Calculated properties

| Compound | Symmetry | System | Functional | Remark | Result |
|---|---|---|---|---|---|
| CaInPd2 | P4/mmm | - | PET-OMAD-S (machine-learned potential) | - | VRH shear modulus G 25.51 GPa; E_VRH 70.04 GPa; largest normal-mode wavenumber at the simulation cell's Brillouin-zone center 248.2 1/cm; formation energy referenced to the Pm-3m phases of CaPd and InPd -66.54 meV atom⁻¹; Poisson's ratio (Voigt–Reuss–Hill average) 0.373; longitudinal wave speed c_L in a polycrystal 3.895 km s⁻¹ |
| ZnWN2 | P6_3/mmc, #194 | - | PBEsol | - | VRH shear modulus G 117.9 GPa; E_VRH 310.9 GPa; elastic tensor component C11 572.1 GPa; elastic tensor component C12 206.9 GPa; elastic tensor component C13 137.9 GPa |
| TaNbCo8Cu2 | P-4m2, #115 | superlattice with 1/1 periodicity | MACE-MPA-0 (machine-learned potential) | - | VRH shear modulus G 84.88 GPa; E_VRH 225.1 GPa; Poisson's ratio (Voigt–Reuss–Hill average) 0.326; longitudinal wave speed c_L in a polycrystal 5.745 km s⁻¹; speed of sound (shear waves, polycrystal) 2.918 km s⁻¹; elastic-constant Debye temperature T_D 424.0 K |
| AlCl3 | R-3, #148 | - | rev-vdW-DF2 | - | VRH shear modulus G 13.83 GPa; E_VRH 34.73 GPa; elastic tensor component C11 76.04 GPa; elastic tensor component C12 23.62 GPa; elastic tensor component C13 3.97 GPa |
| Fe3Ni7 | C2/m, #12 | - | PET-OMat-S (machine-learned potential) | - | VRH shear modulus G 89.44 GPa; E_VRH 228.1 GPa; Poisson's ratio (Voigt–Reuss–Hill average) 0.275; longitudinal wave speed c_L in a polycrystal 5.758 km s⁻¹; speed of sound (shear waves, polycrystal) 3.208 km s⁻¹; elastic-constant Debye temperature T_D 477.5 K |
| SrTlO6Cl | P312, #149 | - | r²SCAN | - | VRH shear modulus G 33.61 GPa; E_VRH 89.58 GPa; elastic tensor component C11 183.2 GPa; elastic tensor component C12 119.0 GPa; elastic tensor component C13 44.48 GPa; elastic tensor component C33 99.12 GPa |
| Cd3ZnS2Te2 | Pmm2, #25 | - | Stillinger-Weber (force field) | - | VRH shear modulus G 26.57 GPa; E_VRH 68.61 GPa; Poisson's ratio (Voigt–Reuss–Hill average) 0.291; longitudinal wave speed c_L in a polycrystal 4.085 km s⁻¹; speed of sound (shear waves, polycrystal) 2.217 km s⁻¹; elastic-constant Debye temperature T_D 243.3 K |
| C10H6I6N2O2 | P-1, #2 | - | SevenNet-0+D3(BJ) (machine-learned potential) | doubtful: it relaxed to a cell whose proportions differ from the given one's by over 8% | VRH shear modulus G 5.01 GPa; E_VRH 13.17 GPa; Poisson's ratio (Voigt–Reuss–Hill average) 0.314; longitudinal wave speed c_L in a polycrystal 2.306 km s⁻¹; speed of sound (shear waves, polycrystal) 1.200 km s⁻¹; elastic-constant Debye temperature T_D 154.3 K |